Computed values

With r²SCAN, we obtain for LiZr3In4 (space group P4/mmm, #123) a bare conduction-electron plasma energy Ep of 4.49 eV, a minimum Drude plasma frequency over polarization directions of 3.06 eV, a first (lowest) plasmon energy of 13.99 eV, a solar-weighted absorptance of an optically thick sample of 46 %, a luminous transmittance T_lum for a 10 nm thin film of 24 % and a spectral width of the indefinite-permittivity range of 0.00 eV.

Calculations on V5Ga4 (space group I4/mmm, #139) (lattice parameters set to V5Al4 values) with GGA-PBEsol yield a calculated Eg of 0.00 eV.

Calculations on a sodium substitutional on lithium in anticotunnite Li2O (4c position, (x, y, z) = (0.01, 0.25, 0.16), growth chemical potentials minimizing the defect's E_form) with r2SCAN with HSE06 band edges yield an E_f(q = +1, EF = E_VBM) of -0.44 eV and an E_f(q = 0, EF = E_VBM) of 0.44 eV.

Calculations on La6PuO12 (space group R-3) with r²SCAN yield a formation energy from the elements of -3.58 eV atom⁻¹.